DFT results

Sr2Pt3AuSi4 [P-4m2], (100) surface, ending in SrPt2Si2 over SrPtAuSi2
functional: r²SCAN
work function: 3.9 eV

LaPt5 intermetallic [No. 191], (10-11) face, top layer Pt, then Pt and LaPt2
functional: r²SCAN
work function: 4.8 eV

Ni2CuAl3 intermetallic [No. 123], (110) face, top layer Ni2CuAl3, then Ni2CuAl3
functional: r²SCAN
work function: 4.8 eV

Pt (10-10) surface [No. 194], 9.5 Å thick layer
functional: HSE06
work function: 5.6 eV
observed: Pt (fcc, Fm-3m): work function 5.65 eV (polycrystal)